According to SevenNet-l3i5 (machine-learned potential), LiNaK$_4$B$_2$P$_4$ [Cm] has a formation energy from the elements of -0.45 eV/atom.
At the r2SCAN shifted to the HSE06 gap level, PbLi$_3$KO$_4$ [P-1] shows a refractive index at 589 nm at 26° to the c axis of 1.93, an index of refraction at 11° to the b-axis for a wavelength of 589 nm of 1.96 and a n(589 nm) at 34° from the a axis of 2.03.